Al2 B1 Ga1 N4 in Cm by PBE+D3(BJ) → unit cell volume (16 atoms) 151.2 Å³
Ba2 Br1 Cl3 in P-3m1 by HSE06 → volume of the conventional unit cell 183.3 Å³, number of formula units Z 1
Cu2ZnSnS3Se in Cc by PBEsol → volume of the unit cell (Z = 4) 649.7 Å³
potassium hydrogen sulfide in I4/m by PBEsol → volume of the conventional unit cell (Z = 8) 470.2 Å³
Ir1 Ni1 V6 in Pm-3 by SCAN → conventional cell volume (Z = 1) 102.9 Å³
NaCl-type gallium phosphide by r2SCAN → unit cell volume 133.8 Å³, number of formula units Z 4, volume per atom 16.73 Å³
Co1 Fe3 Pt4 in Pmma by r2SCAN → unit cell volume 220.3 Å³, number of atoms in the cell 16, volume per atom 13.77 Å³
Ag3 Fr1 S2 in P-3m1 by r²SCAN+rVV10 → unit cell volume 179.8 Å³, number of formula units Z 1
Fe6Ga2Al in C2/m by r2SCAN → cell volume 225.4 Å³, number of formula units Z 2
Al2 Cu1 La1 Zn1 in I-4m2 by HSE06 → volume of the conventional unit cell 198.0 Å³, number of formula units Z 2, volume per atom 19.80 Å³
Ag1 Au1 Se1 in C2/m by r2SCAN → unit-cell volume 1060 Å³, number of formula units Z 16
bismuth diselenide in Ibam by PET-OMat-S (machine-learned potential) (remark: doubtful) → volume of the unit cell 702.3 Å³, number of formula units Z 8
I6 Li1 Rb1 Ti1 in P312 by r²SCAN+rVV10 → unit cell volume (Z = 1) 369.8 Å³, volume per atom 41.09 Å³
S6 Sb2 Sn1 Tl2 in P-3 by r²SCAN+rVV10 → cell volume V (Z = 1) 295.0 Å³, volume per atom 26.82 Å³
CeAc3O6 in R-3 by r²SCAN+U → volume of the conventional unit cell (hexagonal axes) 1194 Å³, number of formula units Z 6
Au1 N1 Sr2 Zn1 in P21/m by r2SCAN → volume of the unit cell 233.6 Å³, number of formula units Z 2, volume per atom 23.36 Å³